First-principles data

r2SCAN with HSE06's shift predicts that a-Se52Si22Ge19As7 (remark: a learned potential made the glass; this method failed a lab check: Tauc gap, between like materials) has a calculated Tauc gap of 1.53 eV.

HSE06 + SOC gives the InAs–In0.375Al0.625As0.25Sb0.75 heterointerface on GaSb(110) an electron barrier from the first layer into the second of 1.264 eV, a hole barrier from the first layer into the second of -0.317 eV, a calculated first layer's gap of 0.253 eV and a calculated second layer's gap of 1.201 eV.